Calculated properties

r²SCAN predicts that ZnTiN2 (#26) has a gravimetric O2 uptake in the first step of 34.0 %.